First-principles data

monoclinic Sc$_3$InGaN$_5$ (Cm, No. 8) | PBE | unit cell volume (20 atoms): 230.6 Å³ | volume per atom: 11.53 Å³
tetragonal YAg$_8$Ga$_4$ (I4/mmm, No. 139) | r2SCAN | unit-cell volume: 457.6 Å³ | number of atoms in the cell: 26
monoclinic Ba$_2$CeYO$_6$ (P2$_1$/c, No. 14) | r2SCAN | unit cell volume: 336.4 Å³ | number of formula units Z: 2
cubic zirconium oxide (Fm-3m, No. 225) | r2SCAN | cell volume (12 atoms): 131.8 Å³
Fe4S3 (P63) | r²SCAN+rVV10 | unit-cell volume: 240.1 Å³ | number of atoms in the cell: 14
cubic SrAl$_5$ (F-43m, No. 216) | PET-OMAD-S (machine-learned potential) | conventional cell volume (24 atoms): 488.3 Å³
monoclinic Sc$_4$SnAsTe$_2$ (P2/m, No. 10) | PBEsol | conventional cell volume: 186.9 Å³ | number of formula units Z: 1
rhombohedral CaLa$_2$Y (R3m, No. 160) | r2SCAN | unit-cell volume (hexagonal axes): 461.3 Å³ | number of atoms in the cell: 12
TiV2Fe (Immm) | r2SCAN | unit cell volume: 103.9 Å³ | number of atoms in the cell: 8
orthorhombic MnVSb$_2$O$_8$ (Cmmm, No. 65) | PBEsol | cell volume V: 265.4 Å³ | number of atoms in the cell: 24
rhombohedral Cd$_4$SSe$_2$Te (R3m, No. 160) | r2SCAN | cell volume V (hexagonal axes): 706.6 Å³ | number of atoms in the cell: 24
rhombohedral SrY$_2$Ni$_9$ (R-3m, No. 166) | r2SCAN | conventional cell volume (hexagonal axes): 522.0 Å³ | number of formula units Z: 3 | volume per atom: 14.50 Å³
tetragonal CuAg$_2$Al (I4/mmm, No. 139) | PET-MAD-S 1.6 (machine-learned potential) | volume of the unit cell: 120.6 Å³ | number of formula units Z: 2
monoclinic Al$_6$P$_5$As (Pm, No. 6) | PET-OMAD-S (machine-learned potential) | conventional cell volume: 250.1 Å³ | number of atoms in the cell: 12
rhombohedral CoPtCu$_{12}$ (R-3, No. 148) | MACE-MPA-0 (machine-learned potential) (remark: not the ground state) | cell volume V (hexagonal axes): 515.6 Å³ | number of formula units Z: 3
okayamalite (Ca$_2$B$_2$SiO$_7$) | SevenNet-0 (machine-learned potential) | unit-cell volume: 250.1 Å³ | number of formula units Z: 2 | volume per atom: 10.42 Å³
rhombohedral ordered Mg$_{0.5}$Zn$_{0.5}$O (R3m, No. 160) | PBEsol | volume of the conventional unit cell (hexagonal axes, 12 atoms): 142.0 Å³
monoclinic Ba$_3$Sr$_3$Be$_2$O$_8$ (C2, No. 5) | r2SCAN | cell volume: 514.6 Å³ | number of formula units Z: 2
ZnSnO2 (P4mm) | PBE+D3(BJ) | volume of the unit cell: 67.08 Å³ | number of formula units Z: 1
monoclinic GeSi$_3$O$_8$ (P2/m, No. 10) | PBEsol | conventional cell volume: 98.80 Å³ | number of formula units Z: 1 | volume per atom: 8.233 Å³
cubic barium difluoride | PBE | unit cell volume: 246.4 Å³ | number of formula units Z: 4
monoclinic BiHfO6Sr2 (P2_1/c) | r2SCAN | volume of the unit cell: 291.6 Å³ | number of formula units Z: 2
hexagonal NaCuF$_2$ (P6$_3$/mmc, No. 194) | vdW-DF | cell volume: 103.7 Å³ | number of atoms in the cell: 8 | volume per atom: 12.97 Å³
orthorhombic InAlN$_2$ (Pmc2$_1$, No. 26) | PBEsol | cell volume V: 102.0 Å³ | number of formula units Z: 2